Simulation summary

1. ordered Sn₀.₅Ge₀.₅S (Pmc2₁, #26), two-dimensional (2D) nanosheet, thickness of 3 layers: rVV10 cleaving energy 0.60 J/m2
2. GaSbTe₃ (R3m, #160), two-dimensional (2D) nanosheet, thickness of 3 layers: PBE+D3(BJ) cleaving energy 0.55 J/m2
3. TaMoSe4 (Pmmn), sheet, 2 layers: PBE+D3(BJ) cleaving energy 0.61 J/m2
4. InGa₅Te₆ (Cm, #8), two-dimensional (2D) nanosheet, thickness of 2 layers: SevenNet-0+D3(BJ) (machine-learned potential) cleaving energy 0.32 J/m2
5. BiSbTe₃ (R3m, #160), two-dimensional (2D) nanosheet, thickness of 3 layers: PET-MAD-S 1.6+D3(BJ) (machine-learned potential) cleaving energy 0.35 J/m2
6. GeS2 (P42/nmc), sheet, 2 layers: PET-OMat-S+D3(BJ) (machine-learned potential) cleaving energy 0.34 J/m2
7. ordered W₀.₅Mo₀.₅Te₂ (Pmn2₁, #31), two-dimensional (2D) nanosheet, thickness of 4 layers: r2SCAN+rVV10 cleaving energy 0.35 J/m2
8. Be₂PI (R3m, #160), two-dimensional (2D) nanosheet, thickness of 3 layers: r2SCAN+D3(BJ)-ATM cleaving energy 0.39 J/m2
9. InGaSe2 (Cm), sheet, 4 layers: r2SCAN+D3(BJ) cleaving energy 0.37 J/m2
10. CdZnCl4 (C2/m), sheet, 2 layers: MACE-MPA-0+D3(BJ) (machine-learned potential) cleaving energy 0.22 J/m2
11. 1T-CrTe₂, two-dimensional (2D) nanosheet, thickness of 4 layers: rVV10 cleaving energy 0.63 J/m2
12. InGa₂Se₂S (Cm, #8), two-dimensional (2D) nanosheet, 1-layer: PET-OMAD-S+D3(BJ) (machine-learned potential) cleaving energy 0.46 J/m2
13. monoclinic InSe, two-dimensional (2D) nanosheet, thickness of 3 layers: PBE+D3(BJ) cleaving energy 0.53 J/m2
14. BiSbSe₂Te (R3m, #160), two-dimensional (2D) nanosheet, thickness of 2 layers: r2SCAN+D3(BJ) cleaving energy 0.33 J/m2
15. CdI2-type MgI2 (P-3m1), sheet, 1 layer: PBE+D3(BJ) cleaving energy 0.22 J/m2
16. ordered Mg₀.₅Zn₀.₅Br₂ (C2/m, #12), two-dimensional (2D) nanosheet, 1-layer: PBE+D3(BJ) cleaving energy 0.21 J/m2
17. Cu₂WS₄ (P4̄2m, #111), two-dimensional (2D) nanosheet, thickness of 2 layers: PBE+D3(BJ) cleaving energy 0.40 J/m2
18. CrNbS₄ (Cm, #8), two-dimensional (2D) nanosheet, 1-layer: PBE+D3(BJ) cleaving energy 0.55 J/m2
19. Sn₂AsPCl₂ (Pm, #6), two-dimensional (2D) nanosheet, 1-layer: rVV10 cleaving energy 0.33 J/m2
20. SnPtS4 (P2/m), sheet, 2 layers: LDA cleaving energy 0.22 J/m2
21. rhombohedral Bi2Te3 (R-3m), sheet, 1 layer: PBE+D3(BJ) cleaving energy 0.46 J/m2
22. ordered W₀.₂₅Mo₀.₇₅S₀.₂₅Se₁.₇₅ (Cm, #8), two-dimensional (2D) nanosheet, thickness of 2 layers: PET-MAD-S 1.6+D3(BJ) (machine-learned potential) cleaving energy 0.48 J/m2
23. Sn₃S₂Se₄ (C2/m, #12), two-dimensional (2D) nanosheet, 1-layer: r2SCAN+D3(BJ) cleaving energy 0.29 J/m2
24. Li₂Mo₆P₃Cl₃ (Pm, #6), two-dimensional (2D) nanosheet, 1-layer: PET-MAD-S 1.6+D3(BJ) (machine-learned potential) cleaving energy 0.43 J/m2
25. Ga6TeSe3S2 (Cm), sheet, 1 layer: PBE+D3(BJ) cleaving energy 0.30 J/m2
26. W2MoS4Se2 (Cm), sheet, 2 layers: r2SCAN+D3(BJ) cleaving energy 0.47 J/m2
27. HfSnTe₃S (Pm, #6), two-dimensional (2D) nanosheet, 1-layer: PBE+D3(BJ) cleaving energy 0.37 J/m2
28. CuSnO₂ (P4mm, #99), two-dimensional (2D) nanosheet, 1-layer: PBE+D3(BJ) cleaving energy 0.36 J/m2
29. BN (P6̄m2, #187), two-dimensional (2D) nanosheet, thickness of 3 layers: LDA cleaving energy 0.17 J/m2
30. 2H-SnS2 (P-3m1), sheet, 3 layers: PET-OMAD-S+D3(BJ) (machine-learned potential) cleaving energy 0.52 J/m2
31. graphite (C) (P63/mmc), sheet, 1 layer: r2SCAN+rVV10 cleaving energy 0.37 J/m2
32. ordered Sn₀.₇₅Si₀.₂₅S₂ (C2/m, #12), two-dimensional (2D) nanosheet, 1-layer: MACE-MPA-0+D3(BJ) (machine-learned potential) cleaving energy 0.36 J/m2